Formula & Space group & Theory & Remark & Result \\
\hline
ordered HgS$_{0.5}$Se$_{0.25}$Te$_{0.25}$ & Cm & DFT (PBEsol) & - & cell volume V (16 atoms) 456.8 Å³ \\
GdNiBi2 & P4/nmm & PET-OMat-S (machine-learned potential) & - & unit cell volume 197.9 Å³; number of formula units Z 2 \\
lanthanum titanium tantalum oxide LaTiTaO$_{6}$ & P2$_{1}$2$_{1}$2$_{1}$ & r2SCAN meta-GGA & - & unit-cell volume 454.0 Å³; number of formula units Z 4 \\
AgIn2PTe2 & I-4m2 & BEEF-vdW & - & volume of the unit cell 392.5 Å³; number of formula units Z 2 \\
Zr$_{5}$AlSn$_{2}$ intermetallic & I4/mcm & r2SCAN meta-GGA & - & unit cell volume 698.9 Å³; number of formula units Z 4 \\
barium bismuth hafnium oxide BaBi$_{2}$HfO$_{6}$ & R3 & r2SCAN meta-GGA & - & cell volume V (hexagonal axes) 487.0 Å³; number of atoms in the cell 30 \\
bismuth neptunium oxide BiNpO & P4/nmm & r2SCAN meta-GGA & - & unit cell volume 138.2 Å³; number of atoms in the cell 6 \\
lead tetrafluoride & C2/c & PET-OMAD-S+D3(BJ) (machine-learned potential) & - & unit cell volume 254.8 Å³; number of atoms in the cell 20 \\
Sr-122 & I4/mmm & rVV10 & - & unit cell volume 192.5 Å³; number of atoms in the cell 10; volume per atom 19.25 Å³ \\
Mo4Rh5Zn & P4/mmm & DFT (PBEsol) & - & unit cell volume 140.6 Å³; number of atoms in the cell 10 \\
barium lanthanum iron oxide BaLaFeO$_{4}$ & I4mm & DFT (PBEsol) & doubtful & unit cell volume (14 atoms) 194.1 Å³ \\
rubidium silver chloride RbAg$_{2}$Cl$_{3}$ & Immm & MACE-MPA-0+D3(BJ) (machine-learned potential) & - & cell volume (12 atoms) 316.3 Å³ \\
aluminium phosphate & I$\bar{4}$ & r2SCAN meta-GGA & - & volume of the unit cell (12 atoms) 184.4 Å³ \\
tantalum nickel germanide TaNiGe & P6$_{3}$mc & PET-OMat-S (machine-learned potential) & - & volume of the unit cell 87.63 Å³; number of formula units Z 2 \\
As3 P1 S2 Te4 & Cm & MACE-MPA-0+D3(BJ) (machine-learned potential) & - & unit cell volume (Z = 2) 535.1 Å³ \\
MnIr$_{2}$Ga$_{4}$ intermetallic & R$\bar{3}$m & r2SCAN meta-GGA & - & cell volume V (hexagonal axes, Z = 3) 317.9 Å³; volume per atom 15.14 Å³ \\
barium oxide Ba$_{3}$O & Cmme & r2SCAN+D3(BJ) & - & cell volume V 873.3 Å³; number of formula units Z 4; volume per atom 54.58 Å³ \\
lanthanum tantalate & Pmn2$_{1}$ & SevenNet-0 (machine-learned potential) & - & unit cell volume 298.3 Å³; number of formula units Z 2 \\
As1 Cd4 I2 Sb1 & I$\bar{4}$ & AM05 & - & volume of the conventional unit cell (Z = 2) 569.5 Å³ \\
rhenium antimonide ReSb$_{4}$ & P$\bar{1}$ & PET-OMat-S (machine-learned potential) & - & cell volume 270.7 Å³; number of formula units Z 2 \\
Co$_{3}$Ni intermetallic & Pm$\bar{3}$m & PET-OMat-S (machine-learned potential) & - & cell volume 43.30 Å³; number of atoms in the cell 4 \\
B1 Ca1 Co2 P1 & I4mm & MS-B86bl & - & unit-cell volume 136.3 Å³; number of atoms in the cell 10; volume per atom 13.63 Å³ \\
Hg7 S1 Te6 & I$\bar{4}$m2 & DFT (PBEsol) & - & volume of the conventional unit cell (28 atoms) 929.5 Å³ \\
Mg$_{2}$Pd$_{3}$AgCd$_{2}$ intermetallic & P4/mmm & r2SCAN meta-GGA & - & unit-cell volume (Z = 1) 134.1 Å³ \\
O4 Si1 Zr1 & Cmmm & DFT-LDA & - & cell volume V (Z = 2) 121.3 Å³ \\
Ru$_{3}$Co intermetallic & Imm2 & PET-OMat-S (machine-learned potential) & - & conventional cell volume (8 atoms) 104.2 Å³; volume per atom 13.02 Å³ \\
zinc telluride & - & DFT-LDA & - & unit-cell volume (Z = 4) 218.7 Å³ \\
hexagonal YPdAl & P-62m & r2SCAN+rVV10 & - & unit-cell volume 177.7 Å³; number of atoms in the cell 9 \\
Kr & Fm-3m & rVV10 & - & unit cell volume (4 atoms) 169.5 Å³; volume per atom 42.37 Å³ \\
SnSb2Te4 & I-4m2 & DFT (PBEsol) & - & unit cell volume 455.9 Å³; number of atoms in the cell 14 \\
Mg$_{2}$PtAg intermetallic & P4/mmm & PET-OMAD-S (machine-learned potential) & - & volume of the conventional unit cell 66.09 Å³; number of atoms in the cell 4 \\
W3MoS5Se3 & Pm & rev-vdW-DF2 & - & unit-cell volume (12 atoms) 228.3 Å³ \\